First-principles data

When tetragonal La2Cd2SbPO2 (P4mm) is calculated with DFT-r2SCAN, the m* of holes parallel to the (001) plane is 0.27 m_0 and the hole effective mass along [001] is 1.8 m_0.